1. Sr2RhPt3In4 (P-4m2): r2SCAN interband ε_2 at 0.5 eV 93, interband ε_2 at 0.75 eV 70, interband ε_2 at 1 eV 38, interband ε_2 at 1.25 eV 27, interband ε_2 at 1.5 eV 20, interband ε_2 at 2 eV 14
2. Ta4AlC2P (P-6m2): r2SCAN interband ε_2 at 0.5 eV 25, interband ε_2 at 0.75 eV 42, interband ε_2 at 1 eV 28, interband ε_2 at 1.25 eV 21, interband ε_2 at 1.5 eV 28, interband ε_2 at 2 eV 18
3. YIrGa3 (Pm-3m): r2SCAN interband ε_2 at 0.5 eV 58, interband ε_2 at 0.75 eV 37, interband ε_2 at 1 eV 29, interband ε_2 at 1.25 eV 23, interband ε_2 at 1.5 eV 18, interband ε_2 at 2 eV 19
4. TiNiZn2 (I4/mmm): r2SCAN interband ε_2 at 0.5 eV 68, interband ε_2 at 0.75 eV 33, interband ε_2 at 1 eV 31, interband ε_2 at 1.25 eV 29, interband ε_2 at 1.5 eV 24, interband ε_2 at 2 eV 19
5. HfZr3W8 (R3m): r2SCAN interband ε_2 at 3 eV 19, interband ε_2 at 5 eV 12
6. NiPd2Zn3 (P4/mmm): r2SCAN interband ε_2 at 3 eV 7.9, interband ε_2 at 5 eV 7.0
7. Zr5ZnSb3 (P63/mcm): r2SCAN interband ε_2 at 0.5 eV 58, interband ε_2 at 0.75 eV 44, interband ε_2 at 1 eV 38, interband ε_2 at 1.25 eV 31, interband ε_2 at 1.5 eV 25, interband ε_2 at 2 eV 19
8. Ba7Al13 (P-3m1): r2SCAN interband ε_2 at 0.5 eV 57, interband ε_2 at 0.75 eV 49, interband ε_2 at 1 eV 37, interband ε_2 at 1.25 eV 34, interband ε_2 at 1.5 eV 25, interband ε_2 at 2 eV 20
9. Ti6GaP2 (P-62m): r2SCAN interband ε_2 at 3 eV 17, interband ε_2 at 5 eV 7.7
10. ScIn2S4 (Imma): r2SCAN interband ε_2 at 3 eV 3.6, interband ε_2 at 5 eV 5.7
11. Sr2Cu6Ge2P3 (I4/mmm): r2SCAN interband ε_2 at 3 eV 10, interband ε_2 at 5 eV 8.4
12. Ba2Pd6SnP (R-3m): r2SCAN interband ε_2 at 3 eV 9.4, interband ε_2 at 5 eV 4.6